| compound | symmetry | functional | energy above hull [meV/atom] | cohesive energy [eV/atom] | states at Fermi level [per eV per atom] | unenhanced Sommerfeld coefficient [mJ/(mol K²)] | density [g/cm³] |
|---|---|---|---|---|---|---|---|
| tetragonal InTi₂Zn | P4/mmm, #123 | r²SCAN | 20 | 3.57 | 0.34 | 3.24 | 6.61 |
| Sc6ZrIn3 | P21/m | r²SCAN | 91 | 4.04 | 0.82 | 19.3 | 5.06 |